formula  space group  theory  convex hull distance ΔE_hull [meV atom⁻¹]  atomisation energy per atom [eV per atom]  DOS(E_F) [per eV per atom]  bare Sommerfeld coefficient [mJ/(mol K²)]  density ρ [g/cm^3]
LaZrFe₁₀  #47  r2SCAN  121  4.62  0.69  19.6  7.38